First-principles data

(NH4)2S5 (P21/c); r²SCAN+rVV10; theoretical band gap: 2.3 eV
ordered Rb0.5K0.5NaS (P4mm); HSE; theoretical band gap: 3.5 eV
ScAs3Se4Te2 (Cm), at the lattice parameters of ScSb3Se4Te2; HSE06+D3(BJ); theoretical band gap: 0.9 eV
YPu3Te4 (Cmmm); HSE; theoretical band gap: 0.0 eV
Rb2KAg3P2 (R-3m); HSE; theoretical band gap: 2.0 eV
Tl2LaYS4 (P2/m); r²SCAN+rVV10; theoretical band gap: 1.9 eV
Pt3Se2 (Pnnm); r²SCAN+rVV10; theoretical band gap: 0.0 eV
Cu2CdMn3O8 (P4332); HSE; theoretical band gap: 1.2 eV